DFT (r2SCAN) run on monoclinic Bi2InPt2 (P21/m) finished: 44 component of the elastic stiffness tensor in Voigt notation = 29.9 GPa, 55 component of the elastic stiffness tensor in Voigt notation = 35.4 GPa, 66 component of the elastic stiffness tensor in Voigt notation = 6.4 GPa, 15 component of the elastic stiffness tensor in Voigt notation = -5.6 GPa, 25 component of the elastic stiffness tensor in Voigt notation = -5.5 GPa, 35 component of the elastic stiffness tensor in Voigt notation = 5.9 GPa
DFT (r2SCAN) run on monoclinic GaMo2C (C2/m) finished: 44 component of the elastic stiffness tensor in Voigt notation = 100 GPa, 55 component of the elastic stiffness tensor in Voigt notation = 126 GPa, 66 component of the elastic stiffness tensor in Voigt notation = 61.8 GPa, 15 component of the elastic stiffness tensor in Voigt notation = -8.5 GPa, 25 component of the elastic stiffness tensor in Voigt notation = 24.5 GPa, 35 component of the elastic stiffness tensor in Voigt notation = 0.1 GPa
DFT (r2SCAN) run on monoclinic TaLa5N6 (C2/m) finished: 11 component of the elastic stiffness tensor in Voigt notation = 253 GPa, 12 component of the elastic stiffness tensor in Voigt notation = 105 GPa, 13 component of the elastic stiffness tensor in Voigt notation = 91.5 GPa, 22 component of the elastic stiffness tensor in Voigt notation = 240 GPa, 23 component of the elastic stiffness tensor in Voigt notation = 87.1 GPa, 33 component of the elastic stiffness tensor in Voigt notation = 263 GPa
DFT (r2SCAN) run on monoclinic Al2AgBa2 (C2/c) finished: 46 component of the elastic stiffness tensor in Voigt notation = 2.0 GPa
r2SCAN+rVV10 run on orthorhombic Bi2Pt (Pbca) finished: 11 component of the elastic stiffness tensor in Voigt notation = 170 GPa, 12 component of the elastic stiffness tensor in Voigt notation = 65.2 GPa, 13 component of the elastic stiffness tensor in Voigt notation = 61.4 GPa, 22 component of the elastic stiffness tensor in Voigt notation = 150 GPa, 23 component of the elastic stiffness tensor in Voigt notation = 66.5 GPa, 33 component of the elastic stiffness tensor in Voigt notation = 155 GPa
DFT (r2SCAN) run on tetragonal PdCrTi2 (P4/mmm) finished: 11 component of the elastic stiffness tensor in Voigt notation = 230 GPa, 12 component of the elastic stiffness tensor in Voigt notation = 116 GPa, 13 component of the elastic stiffness tensor in Voigt notation = 106 GPa, 33 component of the elastic stiffness tensor in Voigt notation = 232 GPa, 44 component of the elastic stiffness tensor in Voigt notation = 65.7 GPa, 66 component of the elastic stiffness tensor in Voigt notation = 64.6 GPa
r2SCAN+U and HSE06 run on GaAlCrF6 (C2) finished: 46 component of the elastic stiffness tensor in Voigt notation = -3.2 GPa
DFT (r2SCAN) run on monoclinic Cr2Hf2C3 (C2/m) finished: 44 component of the elastic stiffness tensor in Voigt notation = 145 GPa, 55 component of the elastic stiffness tensor in Voigt notation = 125 GPa, 66 component of the elastic stiffness tensor in Voigt notation = 184 GPa, 15 component of the elastic stiffness tensor in Voigt notation = 5.7 GPa, 25 component of the elastic stiffness tensor in Voigt notation = -42.5 GPa, 35 component of the elastic stiffness tensor in Voigt notation = 11.2 GPa
DFT (r2SCAN) run on orthorhombic Sn2Pt3Pd3 (Pmmm) finished: 44 component of the elastic stiffness tensor in Voigt notation = 79.8 GPa, 55 component of the elastic stiffness tensor in Voigt notation = 80.5 GPa, 66 component of the elastic stiffness tensor in Voigt notation = 84.0 GPa
r2SCAN+rVV10 run on rhombohedral Al3Bi5Br12 (R-3c) finished: 11 component of the elastic stiffness tensor in Voigt notation = 28.2 GPa, 12 component of the elastic stiffness tensor in Voigt notation = 15.5 GPa, 13 component of the elastic stiffness tensor in Voigt notation = 13.5 GPa, 33 component of the elastic stiffness tensor in Voigt notation = 30.2 GPa, 44 component of the elastic stiffness tensor in Voigt notation = 3.9 GPa, 14 component of the elastic stiffness tensor in Voigt notation = 1.3 GPa
r2SCAN+rVV10 run on tetragonal MnRbTe2 (I-4m2) finished: 11 component of the elastic stiffness tensor in Voigt notation = 39.8 GPa, 12 component of the elastic stiffness tensor in Voigt notation = 13.1 GPa, 13 component of the elastic stiffness tensor in Voigt notation = 22.9 GPa, 33 component of the elastic stiffness tensor in Voigt notation = 28.7 GPa, 44 component of the elastic stiffness tensor in Voigt notation = 15.6 GPa, 66 component of the elastic stiffness tensor in Voigt notation = 11.1 GPa
DFT (r2SCAN) run on KAu(IO3)4 (P1) finished: 44 component of the elastic stiffness tensor in Voigt notation = 23.8 GPa, 55 component of the elastic stiffness tensor in Voigt notation = 9.8 GPa, 66 component of the elastic stiffness tensor in Voigt notation = 11.6 GPa, 14 component of the elastic stiffness tensor in Voigt notation = 0.2 GPa, 15 component of the elastic stiffness tensor in Voigt notation = 0.1 GPa, 16 component of the elastic stiffness tensor in Voigt notation = 1.5 GPa
DFT (r2SCAN) run on orthorhombic In4Pd4Sr3 (Immm) finished: 44 component of the elastic stiffness tensor in Voigt notation = 17.5 GPa, 55 component of the elastic stiffness tensor in Voigt notation = 16.1 GPa, 66 component of the elastic stiffness tensor in Voigt notation = 48.2 GPa
DFT (r2SCAN) run on LiPdAl2 (Fm-3m) finished: 11 component of the elastic stiffness tensor in Voigt notation = 152 GPa, 12 component of the elastic stiffness tensor in Voigt notation = 96.6 GPa, 44 component of the elastic stiffness tensor in Voigt notation = 105 GPa
DFT (r2SCAN) run on tetragonal AlZnAg2 (P4/mmm) finished: 11 component of the elastic stiffness tensor in Voigt notation = 189 GPa, 12 component of the elastic stiffness tensor in Voigt notation = 39.8 GPa, 13 component of the elastic stiffness tensor in Voigt notation = 104 GPa, 33 component of the elastic stiffness tensor in Voigt notation = 128 GPa, 44 component of the elastic stiffness tensor in Voigt notation = 72.6 GPa, 66 component of the elastic stiffness tensor in Voigt notation = 5.6 GPa
DFT (r2SCAN) run on rhombohedral InAg4Mg3 (R-3m) finished: 11 component of the elastic stiffness tensor in Voigt notation = 136 GPa, 12 component of the elastic stiffness tensor in Voigt notation = 52.3 GPa, 13 component of the elastic stiffness tensor in Voigt notation = 37.8 GPa, 33 component of the elastic stiffness tensor in Voigt notation = 149 GPa, 44 component of the elastic stiffness tensor in Voigt notation = 26.5 GPa, 14 component of the elastic stiffness tensor in Voigt notation = -21.8 GPa
DFT (r2SCAN) run on monoclinic Ir2BaSi9 (C2/c) finished: 11 component of the elastic stiffness tensor in Voigt notation = 251 GPa, 12 component of the elastic stiffness tensor in Voigt notation = 68.8 GPa, 13 component of the elastic stiffness tensor in Voigt notation = 77.5 GPa, 22 component of the elastic stiffness tensor in Voigt notation = 238 GPa, 23 component of the elastic stiffness tensor in Voigt notation = 65.9 GPa, 33 component of the elastic stiffness tensor in Voigt notation = 267 GPa
DFT (r2SCAN) run on hexagonal AlTaMg2B8 (P6/mmm) finished: 11 component of the elastic stiffness tensor in Voigt notation = 596 GPa, 12 component of the elastic stiffness tensor in Voigt notation = 61.3 GPa, 13 component of the elastic stiffness tensor in Voigt notation = 19.6 GPa, 33 component of the elastic stiffness tensor in Voigt notation = 395 GPa, 44 component of the elastic stiffness tensor in Voigt notation = 79.4 GPa
r2SCAN+rVV10 run on orthorhombic Ba5P4 (Cmce) finished: 11 component of the elastic stiffness tensor in Voigt notation = 75.4 GPa, 12 component of the elastic stiffness tensor in Voigt notation = 19.7 GPa, 13 component of the elastic stiffness tensor in Voigt notation = 21.2 GPa, 22 component of the elastic stiffness tensor in Voigt notation = 75.5 GPa, 23 component of the elastic stiffness tensor in Voigt notation = 21.7 GPa, 33 component of the elastic stiffness tensor in Voigt notation = 73.1 GPa
r2SCAN+rVV10 run on ZrTe4 (P4/mcc) finished: 11 component of the elastic stiffness tensor in Voigt notation = 81.0 GPa, 12 component of the elastic stiffness tensor in Voigt notation = 19.1 GPa, 13 component of the elastic stiffness tensor in Voigt notation = 5.0 GPa, 33 component of the elastic stiffness tensor in Voigt notation = 63.4 GPa, 44 component of the elastic stiffness tensor in Voigt notation = 16.6 GPa, 66 component of the elastic stiffness tensor in Voigt notation = 30.8 GPa
DFT (r2SCAN) run on hexagonal CuY3SiS7 (P63) finished: 11 component of the elastic stiffness tensor in Voigt notation = 135 GPa, 12 component of the elastic stiffness tensor in Voigt notation = 43.3 GPa, 13 component of the elastic stiffness tensor in Voigt notation = 55.0 GPa, 33 component of the elastic stiffness tensor in Voigt notation = 91.8 GPa, 44 component of the elastic stiffness tensor in Voigt notation = 40.3 GPa
r2SCAN+U run on Na2Fe(SO4)F3 (P21/m) finished: 11 component of the elastic stiffness tensor in Voigt notation = 73.0 GPa, 12 component of the elastic stiffness tensor in Voigt notation = 26.3 GPa, 13 component of the elastic stiffness tensor in Voigt notation = 5.8 GPa, 22 component of the elastic stiffness tensor in Voigt notation = 118 GPa, 23 component of the elastic stiffness tensor in Voigt notation = 19.6 GPa, 33 component of the elastic stiffness tensor in Voigt notation = 59.0 GPa
r2SCAN+rVV10 run on monoclinic Sc5PTe5 (C2/m) finished: 44 component of the elastic stiffness tensor in Voigt notation = 31.7 GPa, 55 component of the elastic stiffness tensor in Voigt notation = 50.3 GPa, 66 component of the elastic stiffness tensor in Voigt notation = 30.5 GPa, 15 component of the elastic stiffness tensor in Voigt notation = -16.5 GPa, 25 component of the elastic stiffness tensor in Voigt notation = 2.1 GPa, 35 component of the elastic stiffness tensor in Voigt notation = 8.5 GPa
DFT (r2SCAN) run on tetragonal Ru2SmP2 (I4/mmm) finished: 11 component of the elastic stiffness tensor in Voigt notation = 340 GPa, 12 component of the elastic stiffness tensor in Voigt notation = 135 GPa, 13 component of the elastic stiffness tensor in Voigt notation = 86.1 GPa, 33 component of the elastic stiffness tensor in Voigt notation = 175 GPa, 44 component of the elastic stiffness tensor in Voigt notation = 93.5 GPa, 66 component of the elastic stiffness tensor in Voigt notation = 159 GPa